Task: estimate the r2SCAN meta-GGA result for IrCo2Fe (Fm-3m, No. 225).
Answer: unit cell volume (16 atoms) 198.2 Å³

Task: estimate the r2SCAN meta-GGA result for RaPuP2O8 (C2/c, No. 15).
Answer: unit cell volume 643.7 Å³, number of formula units Z 4 and volume per atom 13.41 Å³

Q: What does DFT (PBEsol) give for Cu3Pt2Mo3 (R32, No. 155)?
A: The unit cell volume (hexagonal axes, Z = 3) is 341.6 Å³ and the volume per atom is 14.23 Å³.

Q: What does r2SCAN meta-GGA give for Pd3Zr (I4/mmm, No. 139)?
A: The unit cell volume is 129.3 Å³ and the number of atoms in the cell is 8.